Simulation summary

Al1 Bi1 Cl6 [P21/c, monoclinic]
functional: r2SCAN+rVV10
bulk over shear modulus: 1.56
longitudinal sound speed: 2.53 km/s
transverse sound speed: 1.48 km/s
mean sound speed: 1.65 km/s
Debye temperature: 161 K
minimum lattice thermal conductivity: 0.33 W/(m K)

Ag1 Ca2 Mg3 [P63/mmc, hexagonal]
functional: DFT-r2SCAN
remark: metallic, and in good metals electrons carry most of the heat
bulk over shear modulus: 1.97
longitudinal sound speed: 4.67 km/s
transverse sound speed: 2.57 km/s
mean sound speed: 2.86 km/s
Debye temperature: 288 K
minimum lattice thermal conductivity: 0.62 W/(m K)

Ag2 Pd5 V1 [I4/mmm, tetragonal]
functional: DFT-r2SCAN
remark: metallic, and in good metals electrons carry most of the heat
bulk over shear modulus: 2.75
longitudinal sound speed: 4.64 km/s
transverse sound speed: 2.29 km/s
mean sound speed: 2.57 km/s
Debye temperature: 309 K
minimum lattice thermal conductivity: 0.83 W/(m K)

Ba2SrSeO6 [Fm-3m]
functional: DFT-r2SCAN
bulk over shear modulus: 1.94
longitudinal sound speed: 5.69 km/s
transverse sound speed: 3.14 km/s
mean sound speed: 3.50 km/s
Debye temperature: 426 K
minimum lattice thermal conductivity: 1.1 W/(m K)